Simulation summary

EAM (force field) gives Ti4Co2Al5 in P2/m, #10 (remark: doubtful: it relaxed to a cell whose proportions differ from the given one's by over 8%) a unit-cell volume (Z = 1) of 182.3 Å³.